BaPdNiAs₂ (I4̄m2)
functional: RPBE
volume of the unit cell: 225.0 Å³
number of atoms in the cell: 10